Simulation summary

| formula | symmetry | functional | result |
|---|---|---|---|
| Mg2PtSn2 | C2/m | r2SCAN meta-GGA | cell volume (Z = 4) 440.2 Å³ |
| hexagonal SbBN$_{2}$ | P$\bar{6}$m2, #187 | DFT-LDA | volume of the unit cell 46.20 Å³; number of atoms in the cell 4 |
| monoclinic Cu$_{2}$HgSiSeS$_{3}$ | Cm, #8 | r2SCAN meta-GGA | cell volume V 319.8 Å³; number of atoms in the cell 16 |
| orthorhombic RbBaPS$_{4}$ | Pnma, #62 | r2SCAN+rVV10 | unit cell volume (Z = 4) 771.1 Å³ |
| tetragonal BaAgAl$_{6}$ | P4/mmm, #123 | WC | volume of the unit cell (Z = 1) 170.6 Å³; volume per atom 21.33 Å³ |
| BiSbTe3 | C2 | DFT (PBEsol) | volume of the unit cell (Z = 4) 645.8 Å³ |
| BaCu2Se2 | I4/mmm | DFT (PBEsol) | cell volume V 206.0 Å³; number of formula units Z 2 |
| KLi2Sb | R-3m | MACE-MPA-0+D3(BJ) (machine-learned potential) | cell volume (hexagonal axes) 314.4 Å³; number of atoms in the cell 12 |